DFT-r2SCAN gives the Ti-W-Ga compound Ti2WGa in P4/mmm, #123 an intraband plasma frequency of 4.20 eV, an rms electron group velocity at EF of 4.49 ×10⁵ m/s, a resistivity–mean free path product (ρλ) of 13.0 ×10⁻¹⁶ Ω m², a minimum plasma frequency of 3.46 eV, a max. plasma freq. of 4.53 eV and a ρ × λ (best axis) of 11.5 ×10⁻¹⁶ Ω m². DFT-r2SCAN predicts that the Sc-Ru-Ga compound Sc6RuGa2 in P-62m, #189 has an intraband plasma frequency of 2.28 eV, an rms electron group velocity at EF of 2.57 ×10⁵ m/s, a resistivity–mean free path product (ρλ) of 27.7 ×10⁻¹⁶ Ω m², a minimum plasma frequency of 1.32 eV, a max. plasma freq. of 3.47 eV and a ρ × λ (best axis) of 13.2 ×10⁻¹⁶ Ω m². r2SCAN+rVV10 gives MnCrS4 (manganese chromium sulfide) in P2/m, #10 an intraband plasma frequency of 2.56 eV, an rms electron group velocity at EF of 3.55 ×10⁵ m/s, a resistivity–mean free path product (ρλ) of 28.2 ×10⁻¹⁶ Ω m², a minimum plasma frequency of 2.29 eV, a max. plasma freq. of 2.83 eV and a ρ × λ (best axis) of 22.3 ×10⁻¹⁶ Ω m². DFT-r2SCAN predicts that the Sc-Pt-Zn-Ga compound Sc4Pt2ZnGa in R-3m, #166 has an intraband plasma frequency of 4.31 eV, an rms electron group velocity at EF of 5.42 ×10⁵ m/s, a resistivity–mean free path product (ρλ) of 15.3 ×10⁻¹⁶ Ω m², a minimum plasma frequency of 4.30 eV, a max. plasma freq. of 4.32 eV and a ρ × λ (best axis) of 15.3 ×10⁻¹⁶ Ω m². DFT-r2SCAN predicts that Cr2Ru2N in R-3m has an intraband plasma frequency of 3.20 eV, an rms electron group velocity at EF of 2.75 ×10⁵ m/s, a resistivity–mean free path product (ρλ) of 14.5 ×10⁻¹⁶ Ω m², a minimum plasma frequency of 1.63 eV, a max. plasma freq. of 3.74 eV and a ρ × λ (best axis) of 10.9 ×10⁻¹⁶ Ω m². DFT-r2SCAN predicts that Pd6CuAg in P4/mmm has an intraband plasma frequency of 6.03 eV, an rms electron group velocity at EF of 4.39 ×10⁵ m/s, a resistivity–mean free path product (ρλ) of 7.55 ×10⁻¹⁶ Ω m², a minimum plasma frequency of 5.93 eV, a max. plasma freq. of 6.08 eV and a ρ × λ (best axis) of 7.45 ×10⁻¹⁶ Ω m². DFT-r2SCAN gives Ba3YB24 in P4/mmm an intraband plasma frequency of 2.71 eV, an rms electron group velocity at EF of 7.79 ×10⁵ m/s, a resistivity–mean free path product (ρλ) of 53.6 ×10⁻¹⁶ Ω m², a minimum plasma frequency of 1.57 eV, a max. plasma freq. of 3.12 eV and a ρ × λ (best axis) of 41.2 ×10⁻¹⁶ Ω m². DFT-r2SCAN predicts that the Y-Cu compound Y5Cu in P4/mmm, #123 has an intraband plasma frequency of 2.18 eV, an rms electron group velocity at EF of 2.17 ×10⁵ m/s, a resistivity–mean free path product (ρλ) of 24.8 ×10⁻¹⁶ Ω m², a minimum plasma frequency of 1.09 eV, a max. plasma freq. of 2.55 eV and a ρ × λ (best axis) of 18.4 ×10⁻¹⁶ Ω m².